Computed values

Within r²SCAN, hexagonal Ga$_{3}$CuNb$_{2}$ (space group P6$_{3}$/mmc) is found to have a bulk modulus of 170 GPa.

monoclinic RhNb (space group P2/m) was studied in r²SCAN, where its bulk modulus equals 231 GPa.

cubic ZnRhRuV (space group F$\bar{4}$3m) was studied in r²SCAN, where its bulk modulus equals 244 GPa.

tetragonal Ag$_{2}$Pd$_{5}$Mg (space group I4/mmm) was studied in r²SCAN, where its bulk modulus equals 141 GPa.

chalcopyrite AlAgSe$_{2}$ was studied in r²SCAN, where its bulk modulus equals 59 GPa.

orthorhombic Al$_{10}$Fe$_{2}$Yb (space group Cmcm) was studied in r²SCAN, where its bulk modulus equals 99 GPa.

tetragonal Al$_{2}$Fe$_{4}$TiHf (space group P4/nmm) (2:2 superlattice) was studied in PET-OMat-S (machine-learned potential), where its bulk modulus equals 162 GPa.

Within LDA, GeSbSe3 (space group R-3) is found to have a bulk modulus of 35 GPa.